With r²SCAN, we obtain for Y2AlGe2 in P4/mbm an imaginary part of the interband dielectric function at 3 eV of 22 and an imaginary part of the interband dielectric function at 5 eV of 8.3.

With r²SCAN, we obtain for Y2MgFeC in P4/mmm an imaginary part of the interband dielectric function at 0.5 eV of 40, an imaginary part of the interband dielectric function at 0.75 eV of 30, an imaginary part of the interband dielectric function at 1 eV of 16, an imaginary part of the interband dielectric function at 1.25 eV of 12, an imaginary part of the interband dielectric function at 1.5 eV of 13 and an imaginary part of the interband dielectric function at 2 eV of 19.

With r2SCAN+rVV10, we obtain for SrGaSb in Pnma an imaginary part of the interband dielectric function at 3 eV of 14 and an imaginary part of the interband dielectric function at 5 eV of 6.4.

Calculations on Pd6Pt2Bi in C2/m with r²SCAN yield an imaginary part of the interband dielectric function at 3 eV of 12 and an imaginary part of the interband dielectric function at 5 eV of 5.8.

With r²SCAN, we obtain for La2Rh3Sn in R-3m an imaginary part of the interband dielectric function at 0.5 eV of 37, an imaginary part of the interband dielectric function at 0.75 eV of 38, an imaginary part of the interband dielectric function at 1 eV of 39, an imaginary part of the interband dielectric function at 1.25 eV of 32, an imaginary part of the interband dielectric function at 1.5 eV of 25 and an imaginary part of the interband dielectric function at 2 eV of 20.

Calculations on Ba2AgSn6 in P-3m1 with r²SCAN yield an imaginary part of the interband dielectric function at 0.5 eV of 89, an imaginary part of the interband dielectric function at 0.75 eV of 37, an imaginary part of the interband dielectric function at 1 eV of 33, an imaginary part of the interband dielectric function at 1.25 eV of 25, an imaginary part of the interband dielectric function at 1.5 eV of 20 and an imaginary part of the interband dielectric function at 2 eV of 20.

Calculations on YMnCoSi2 in I-4m2 with r²SCAN yield an imaginary part of the interband dielectric function at 3 eV of 13 and an imaginary part of the interband dielectric function at 5 eV of 7.6.

Calculations on Y4RhPt3 in Pmm2 with r²SCAN yield an imaginary part of the interband dielectric function at 3 eV of 13 and an imaginary part of the interband dielectric function at 5 eV of 7.0.

With r²SCAN, we obtain for HfIr in P21/m an imaginary part of the interband dielectric function at 0.5 eV of 23, an imaginary part of the interband dielectric function at 0.75 eV of 29, an imaginary part of the interband dielectric function at 1 eV of 33, an imaginary part of the interband dielectric function at 1.25 eV of 35, an imaginary part of the interband dielectric function at 1.5 eV of 25 and an imaginary part of the interband dielectric function at 2 eV of 19.

Calculations on CuBr3 in P-1 with r2SCAN+rVV10 yield an imaginary part of the interband dielectric function at 3 eV of 2.7 and an imaginary part of the interband dielectric function at 5 eV of 0.46.

Calculations on Hf3IrPd2Al3 in P-62m with r²SCAN yield an imaginary part of the interband dielectric function at 3 eV of 12 and an imaginary part of the interband dielectric function at 5 eV of 11.

With r²SCAN, we obtain for Rh5Zn4In in P4/mmm an imaginary part of the interband dielectric function at 3 eV of 9.9 and an imaginary part of the interband dielectric function at 5 eV of 4.7.

With r2SCAN+rVV10, we obtain for CsBa2SnS4 in Cmcm an imaginary part of the interband dielectric function at 3 eV of 0.66 and an imaginary part of the interband dielectric function at 5 eV of 4.7.

With r²SCAN, we obtain for Sr3Ag2Al7 in R-3m an imaginary part of the interband dielectric function at 3 eV of 12 and an imaginary part of the interband dielectric function at 5 eV of 4.0.

With r²SCAN, we obtain for YTi3Bi4 in Fmmm an imaginary part of the interband dielectric function at 0.5 eV of 32, an imaginary part of the interband dielectric function at 0.75 eV of 28, an imaginary part of the interband dielectric function at 1 eV of 35, an imaginary part of the interband dielectric function at 1.25 eV of 36, an imaginary part of the interband dielectric function at 1.5 eV of 31 and an imaginary part of the interband dielectric function at 2 eV of 23.

Calculations on SrLa3Pt8 in R3m with r²SCAN yield an imaginary part of the interband dielectric function at 0.5 eV of 48, an imaginary part of the interband dielectric function at 0.75 eV of 45, an imaginary part of the interband dielectric function at 1 eV of 49, an imaginary part of the interband dielectric function at 1.25 eV of 26, an imaginary part of the interband dielectric function at 1.5 eV of 27 and an imaginary part of the interband dielectric function at 2 eV of 21.